Crystal & Symmetry & Functional & Temperature derivative of the energy gap near 300 K at constant lattice parameters, from r2SCAN lattice dynamics [meV/K] \\
\hline
HgBeTe2 & I-42d & DFT (r2SCAN) & -0.425 \\